Calculated properties

PtAuO₂ (No. 10); DFT (PBEsol); unit cell volume (8 atoms): 111.8 Å³
Zn₂SbBr (No. 115); PET-OMAD-S (machine-learned potential); unit cell volume: 109.4 Å³; number of atoms in the cell: 4
Pb₃GeTe₁₂ (No. 139); PET-MAD-S 1.6 (machine-learned potential); cell volume V: 1050 Å³; number of atoms in the cell: 32
Y₂NCl₃ (No. 11); HSE06 hybrid DFT; conventional cell volume: 286.6 Å³; number of atoms in the cell: 12